| formula | symmetry | theory | volume per atom [Å³/atom] |
|---|---|---|---|
| Pd8Pt4Te5 (palladium platinum telluride) | I4/m, #87 | r²SCAN | 18 |